Simulation summary

Ni3Bi2Te2 [C2/m] by PBEsol → cell volume V 283.4 Å³, number of formula units Z 2, volume per atom 20.24 Å³
CoRh2Pd2 [I4/mmm] by optPBE-vdW (remark: doubtful) → cell volume V 141.5 Å³, number of formula units Z 2
TaWS2Se2 [P-6m2] by PBE+D3(BJ) → cell volume V (6 atoms) 115.9 Å³, volume per atom 19.32 Å³
NbAl [P63/mmc] by vdW-DF2 → cell volume V (Z = 2) 72.63 Å³, volume per atom 18.16 Å³
Co2Pd2SiGe [P3m1] by PET-OMat-S (machine-learned potential) (remark: doubtful: it relaxed to a cell whose proportions differ from the given one's by over 8%) → cell volume V 81.70 Å³, number of atoms in the cell 6
BiTaBr8 [P2/m] by PET-OMat-S+D3(BJ) (machine-learned potential) → cell volume V (10 atoms) 320.5 Å³
HfTa2O6 [I4/mmm] by LDA → cell volume V (18 atoms) 180.9 Å³
NaEuTiNbO6F [Imma] by r²SCAN → cell volume V (Z = 4) 542.1 Å³
BaNiZnAs2 [I-4m2] by MS-B86bl → cell volume V (10 atoms) 212.5 Å³
copper dialuminide [Cmcm] by MACE-MPA-0 (machine-learned potential) → cell volume V (12 atoms) 174.9 Å³, volume per atom 14.57 Å³
Hg3CrO5 [Pca21] by r²SCAN+U → cell volume V 1136 Å³, number of atoms in the cell 72
Ca2PSb2 [Immm] by r²SCAN → cell volume V 262.0 Å³, number of atoms in the cell 10
CeTi2Ga2Sb [P4mm] by MACE-MPA-0 (machine-learned potential) → cell volume V (6 atoms) 128.3 Å³
Cd4OS3 [Pmn21] by r²SCAN → cell volume V (Z = 2) 363.7 Å³
half-Heusler LuPdBi [F-43m] by r²SCAN → cell volume V (Z = 4) 288.2 Å³
calcium telluride [I-4m2] by r²SCAN+rVV10 → cell volume V (4 atoms) 149.2 Å³
C26H12Cl4GaSe14 [P21/m] by r²SCAN+D3(BJ) → cell volume V (114 atoms) 1896 Å³, volume per atom 16.63 Å³
BaBiO2I [I4mm] by r²SCAN → cell volume V 247.6 Å³, number of formula units Z 2
dinickel silicide [I4/mmm] by PBEsol → cell volume V 72.42 Å³, number of formula units Z 2
ScTiRh4Ge4 [Cmmm] by PET-OMAD-S (machine-learned potential) → cell volume V (20 atoms) 318.6 Å³
LaPt3 [Pm-3m] by r²SCAN → cell volume V 74.84 Å³, number of formula units Z 1, volume per atom 18.71 Å³
CdNiRhO4 [Imma] by r²SCAN+U → cell volume V 329.0 Å³, number of atoms in the cell 28, volume per atom 11.75 Å³
Y3GaN4 [P3m1] by PBE → cell volume V 132.9 Å³, number of atoms in the cell 8
RuNi2Pt2Pd [I-4m2] by r²SCAN (remark: doubtful) → cell volume V 323.2 Å³, number of formula units Z 4